1. F-43m AlP(110) on Pnma SrZnO2(101): r2SCAN+rVV10 with HSE06 band edges barrier height for holes going from the film to the substrate 0.85 eV, barrier height for electrons going from the substrate to the film -0.74 eV
2. Pd/GaAs(110) contact: r2SCAN meta-GGA γ_int -1.61 J m⁻²
3. Si2CN4(100) (Aea2) on SrMg2Sb2(0001) (P-3m1): r2SCAN+rVV10 with HSE06 band edges barrier height for holes going from the film to the substrate -2.19 eV, barrier height for electrons going from the substrate to the film 2.28 eV
4. AgCuCdSiS4 (I-4): AMSET (on HSE06's bands) photodiode electron mobility μ_n 174.1 cm² V⁻¹ s⁻¹, hole mobility in the photodiode 16.5 cm² V⁻¹ s⁻¹
5. SrZrN2(10-14) (R-3m)/PbS(110) (Fm-3m): r2SCAN+rVV10 separation work 0.772 J m⁻², minimum interfacial distance 2.30 Å, interface dipole -1.14 eV
6. Sc6Ru2Bi (Immm): r2SCAN meta-GGA calculated band gap 0.0 eV
7. beryllium copper tin arsenide (BeCuSn2As4) (I-42m, No. 121): DFT (PBEsol) lowest ω_opt(Γ) (< 0 if imaginary) 67.32 1/cm
8. zinc blende GaAs (F-43m, No. 216), defect pair of substitutional Si on the Ga site and substitutional O on the As site: r2SCAN meta-GGA (remark: O_As–Si_Ga(-2) has rearranged away from the named sites) E(0/2-) - E_VBM 0.94 eV
9. GaAs/Al0.3125Ga0.6875As0.75Sb0.25 interface, (001) orientation, at the in-plane lattice constant of GaAs: HSE06+SOC barrier height for electrons going from the first layer to the second layer 0.289 eV, barrier height for holes going from the first layer to the second layer -0.227 eV, calculated energy gap of the first layer 1.30 eV, calculated energy gap of the second layer 1.37 eV
10. wurtzite-stannite Ag2HgSnS4, (010) face, Ag2S2-terminated, with S beneath, from the bulk band edges: HSE06 hybrid DFT surface IP 6.0 eV
11. Y4Sb2PS (P2/m, No. 10): r2SCAN+rVV10 hyperbolic bandwidth 0.00 eV, mean interband ε″ (800–2500 nm) 3.3
12. nickel beryllium boride (Ni2BeB3) (P63/mmc, No. 194): r2SCAN meta-GGA net magnetization 0.0 Bohr magnetons per atom
13. Sn2CGe (P63mc), -1.2% biaxial strain in the (10-10) plane: r2SCAN meta-GGA lowest ω_opt(Γ) (< 0 if imaginary) 38.24 1/cm
14. double perovskite Sr2NdTaO6, conduction electrons: HSE06 hybrid DFT Seebeck coefficient at 900 K and a carrier concentration of 1e+18 cm⁻³ -702 uV/K, Seebeck coefficient at 900 K and a carrier concentration of 1e+19 cm⁻³ -505 uV/K, Seebeck coefficient at 900 K and a carrier concentration of 1e+20 cm⁻³ -318 uV/K, Seebeck coefficient at 900 K and a carrier concentration of 1e+21 cm⁻³ -164 uV/K
15. calcium magnesium manganese selenide (CaMg2MnSe4) (Fmmm, No. 69): DFT (PBEsol) (remark: doubtful: it relaxed to a cell whose proportions differ from the given one's by over 8%) largest on-site spin moment 4.194 μB
16. thallium copper selenide (TlCuSe) (P4/nmm, No. 129): r2SCAN+rVV10 average partial charge on thallium by Bader partitioning 0.47 e, average partial charge on copper by Bader partitioning 0.38 e, average partial charge on selenium by Bader partitioning -0.85 e
17. Nb3Se4(10-10) (P63/m)/SiC2N4(100) (Pn-3m): r2SCAN+rVV10 minimum interfacial distance 2.16 Å, interface dipole -2.70 eV
18. magnesium aluminum carbide (MgAl2C2) (P42/nmc, No. 137): HSEsol formation energy per atom 0.0 eV/atom
19. gold bismuth antimonide (AuBiSb2) (C2/m, No. 12): r2SCAN+rVV10 unscreened Drude plasma energy 7.28 eV, smallest principal Drude plasma energy ħω_p 6.29 eV, energy of the lowest plasmon mode 15.08 eV, Q_LSP (−ε′/ε″) at 633 nm 1.4, opaque-surface solar absorptance α_sol 18 %, daylight transmittance of a 10 nm film 14 %
20. Al2O3(0001) (R-3c) on GaAs(111)B (F-43m): r2SCAN+rVV10 with HSE06 band edges barrier height for holes going from the film to the substrate -2.91 eV, barrier height for electrons going from the substrate to the film 3.99 eV [expt.: the interface of GaAs with Al2O3: valence band offset 3.67 eV (GaAs's edge is the higher, film, HR-XPS core-level), conduction band offset 2.09 eV (Al2O3's edge is the higher, (100) face, ALD film on S-passivated n-GaAs, XPS and energy loss)]
21. BaPd(010) (Cmcm)/MoP2(021) (Cmc21): r2SCAN+rVV10 separation work 1.36 J m⁻², minimum interfacial distance 2.38 Å, ΔΦ (film relative to the substrate) -2.65 eV
22. barium manganese vanadium oxide (BaMn2V2O8) (I41/acd, No. 142): r2SCAN+U shifted to the HSE06 gap long-wavelength refractive index 2.13, high-frequency dielectric constant 4.53, refractive index at a wavelength of 589 nm 2.22, double refraction at long wavelengths 0.033, birefringence at 589 nm 0.034, Abbe's number 15
23. lanthanum manganese silicide (LaMn2Si2) (I4/mmm, No. 139): DFT (PBEsol) 300 K current-weighted mean free path of conduction electrons 0.81 nm, magnitude of the current spin polarization 0.0 %
24. HgS (P63/m), holes: r2SCAN+SOC (remark: The undoped crystal's own electrons and holes change the coefficient by 10 μV/K or more up to 10¹⁸ per cm³ at 300 K, up to 10¹⁹ at 600 K and up to 10²⁰ at 900 K, and the second set's often at heavier doping and lower temperature too. Those values, of which some even have their sign reversed, hang on the gap, and on giving electrons and holes the same relaxation time. r2SCAN usually makes a gap too narrow. HSE06 gives these bands a gap of 0.67 eV) largest ratio of power factor to scattering time at 300 K 5.6 ×10¹⁰ W/(m K² s), largest ratio of power factor to scattering time at 600 K 11 ×10¹⁰ W/(m K² s), largest ratio of power factor to scattering time at 900 K 15 ×10¹⁰ W/(m K² s)